Q: What does PET-OMat-S (machine-learned potential) give for In (space group I4/mmm)?
A: The cell volume V (2 atoms) is 55.02 Å³.

Q: What does r2SCAN give for monoclinic AgC2O2 (space group C2/m)?
A: The volume of the unit cell (Z = 4) is 259.8 Å³.

Task: estimate the r2SCAN+rVV10 result for trigonal CsTmSnCl6 (space group P312).
Answer: unit cell volume (Z = 1) 322.7 Å³

Task: estimate the r2SCAN result for hexagonal MgCo3Ge2 (space group P6/mmm).
Answer: unit cell volume (6 atoms) 82.80 Å³

Q: What does PBEsol give for tetragonal CsRb4AgO2Te (space group P4/mmm)?
A: The unit cell volume is 307.2 Å³ and the number of formula units Z is 1.

Q: What does SevenNet-0 (machine-learned potential) give for orthorhombic Ge2ZrTiO6 (space group Pmm2)?
A: The unit cell volume is 136.0 Å³ and the number of formula units Z is 1.

Q: What does LDA give for rhombohedral Mg3CdTeS3 (space group R3m)?
A: The volume of the conventional unit cell (hexagonal axes) is 601.0 Å³ and the number of formula units Z is 3.

Task: estimate the HSE06 result for tetragonal Al2PSb (space group I-42d).
Answer: volume of the unit cell 391.7 Å³ and number of formula units Z 4

Task: estimate the rev-vdW-DF2 result for tetragonal La2CdH2 (space group I4/mmm).
Answer: unit cell volume 208.5 Å³ and number of formula units Z 2

Q: What does OFR2 give for hexagonal TiPdAl (space group P63/mmc)?
A: The unit-cell volume (6 atoms) is 90.05 Å³.

Task: estimate the r2SCAN result for orthorhombic Nb11Co4Ir9 (space group Cmmm).
Answer: cell volume V (Z = 2) 727.2 Å³ and volume per atom 15.15 Å³

Task: estimate the vdW-DF-C09 result for trigonal BiCuCoSn (space group P3m1).
Answer: volume of the unit cell (Z = 1) 74.14 Å³ and volume per atom 18.54 Å³